Calculated properties

| formula | space group | system | method | result |
|---|---|---|---|---|
| monoclinic Rb$_{3}$VO(CO$_{3}$)(O$_{2}$)$_{2}$ | Cm, monoclinic | - | r2SCAN | C46 -0.6 GPa |
| Ba6Pt2NBr3 | C2/m | - | r2SCAN+rVV10 | R(450 nm) 22 %; R(550 nm) 21 %; R(633 nm) 17 %; R(650 nm) 16 % |
| Cs2MnTiTe4 | Fddd | - | r2SCAN+rVV10 | valence band effective density of states N$_{v}$ at 300 K 2.5e+19 cm⁻³; E(VB) − E(VB−1) in the spin channel of the valence-band maximum 0.26 eV; E$_{VBM}$ − E$_{VBM}$(opposite spin) 0.41 eV |
| Pd2PtCu | Cmcm | - | r2SCAN | 4d-projected local density of states at the Fermi level per eV per palladium atom 1.26; 5d-projected local density of states at the Fermi level per eV per platinum atom 1.70; 3d-projected local density of states at the Fermi level per eV per copper atom 0.42 |
| tetragonal SrZnF$_{4}$ | I4$_{1}$/a, tetragonal | substitutional Li on the Sr site ($\mathrm{Li_{Sr}}$), at the chemical potential limit most favorable to the defect | r2SCAN with HSE06 band edges | formation energy E$_{f}$ of the defect with charge +1 for a Fermi level at the top of the valence band 1.74 eV; formation energy E$_{f}$ of the defect with charge 0 for a Fermi level at the top of the valence band 2.63 eV; formation energy E$_{f}$ of the defect with charge -1 for a Fermi level at the top of the valence band 3.60 eV |
| monoclinic Sr$_{8}$SbP$_{4}$ | C2/m, monoclinic | - | r2SCAN+rVV10 | ⟨q$_{Bader}$⟩(Sr) 1.35 e; ⟨q$_{Bader}$⟩(Sb) -2.26 e; ⟨q$_{Bader}$⟩(P) -2.13 e |
| LaZnAl | Ima2 | - | r2SCAN | plasma energy ħω_p 2.00 eV; Fermi-surface rms average of v$_{F}$ 3.48 ×10⁵ m/s; resistivity–mean free path product (ρλ) 46.3 ×10⁻¹⁶ Ω m²; lowest plasma frequency ω$_{p}$ 1.82 eV; maximum plasma energy ħω_p 2.29 eV; best-axis ρλ 36.8 ×10⁻¹⁶ Ω m² |
| Gd2(C3H2O6)3·6H2O | R32 | - | HSE06 | optical dielectric constant 2.33; n 1.53; birefringence Δn 0.038; sub-gap reflectivity R 0.043; high-frequency polarizability α$_{∞}$ 39.8 Å³ per formula unit |
| orthorhombic Ca$_{5}$Si$_{2}$Te$_{2}$ | Cmce, orthorhombic | - | r2SCAN+rVV10 | V$_{zz}$(Si) 4.49 ×10²¹ V/m²; η$_{Q}$(Si) 0.03; V$_{zz}$(Te) 5.23 ×10²¹ V/m²; η$_{Q}$(Te) 0.84 |
| tetragonal TiHf$_{2}$Ga | P4/mmm, tetragonal | - | r2SCAN | volume per atom 18.6 Å^3/atom |
| cubic PbNbO$_{3}$ | Pm-3m, cubic | - | MACE-MPA-0 (machine-learned potential) | shear modulus (VRH average) 46.56 GPa; Young's modulus (Voigt–Reuss–Hill average) 128.3 GPa; elastic stiffness coefficient c$_{11}$ 269.1 GPa; elastic stiffness coefficient c$_{12}$ 129.0 GPa; elastic stiffness coefficient c$_{44}$ 35.23 GPa; ν$_{H}$ 0.378 |
| rhombohedral Sr$_{2}$BiSbO$_{6}$ | R3, rhombohedral | - | r2SCAN | CBM effective mass 0.90 m_0 |